First-principles data

When W$_2$GeSiO$_8$ (No. 47) is calculated with DFT (PBE), the volume of the unit cell is 124.4 Å³ and the number of formula units Z is 1.
We ran PBE+D3(BJ) on ordered WS$_{1.5}$Se$_{0.5}$ (No. 12) and found that its volume of the conventional unit cell (24 atoms) is 433.7 Å³.
When Sc2AuIn (P4/mmm) is calculated with PET-OMat-S (machine-learned potential), the unit cell volume (Z = 1) is 85.25 Å³.
When CH$_3$SiNO (No. 62) is calculated with CHGNet 0.3.0+D3(BJ) (machine-learned potential) (remark: doubtful: it relaxed to a cell whose proportions differ from the given one's by over 8%), the unit-cell volume is 372.5 Å³, the number of atoms in the cell is 28 and the volume per atom is 13.30 Å³.
We ran Vashishta (force field) on SiO2 (P6322) and found that its unit cell volume (12 atoms) is 181.8 Å³ and its volume per atom is 15.15 Å³.
We ran DFT (PBEsol) on RbMoTeO6 (P312) and found that its conventional cell volume is 152.0 Å³, its number of formula units Z is 1 and its volume per atom is 16.89 Å³.
We ran r²SCAN+U on CuCdFe4O8 (Cm) and found that its volume of the conventional unit cell (28 atoms) is 315.3 Å³.
When CdSiSeTe$_2$ (No. 160) is calculated with DFT-LDA, the cell volume (hexagonal axes, 15 atoms) is 369.5 Å³.